Computed values

When HgNa4Tl3 in No. 115 is calculated with r2SCAN, the energy above hull is 0.0 meV/atom, the cohesive energy is 1.58 eV/atom, the states at Fermi level is 0.23 per eV per atom, the unenhanced Sommerfeld coefficient is 4.24 mJ/(mol K²), the density is 7.38 g/cm³ and the formation energy with spin-orbit coupling is -0.235 eV/atom.
We ran r2SCAN on AlCa2Zn7 in No. 115 and found that its energy above hull is 19 meV/atom, its cohesive energy is 2.08 eV/atom, its states at Fermi level is 0.40 per eV per atom, its unenhanced Sommerfeld coefficient is 9.4 mJ/(mol K²) and its density is 5.03 g/cm³.
We ran r2SCAN+rVV10 on CdCe3Rb3S8 in No. 166 and found that its energy above hull is 59 meV/atom, its cohesive energy is 4.54 eV/atom, its states at Fermi level is 0.92 per eV per atom, its unenhanced Sommerfeld coefficient is 32.7 mJ/(mol K²) and its density is 3.94 g/cm³.
When Zr2Co3Ge4 in Cmce is calculated with r2SCAN, the energy above hull is 20 meV/atom, the cohesive energy is 5.04 eV/atom, the states at Fermi level is 0.54 per eV per atom, the unenhanced Sommerfeld coefficient is 11.43 mJ/(mol K²) and the density is 8.28 g/cm³.